Calculated properties

| Formula | Symmetry | Theory | Remark | Result |
|---|---|---|---|---|
| orthorhombic BeY₂Te₄ | Pnma | r²SCAN+rVV10 | - | total magnetic moment 0.00 μB/formula unit |
| triclinic CoZnAg₂S₃ | P1 | r²SCAN+rVV10 | the magnetic order is undecided | net moment per formula unit 0.85 μB |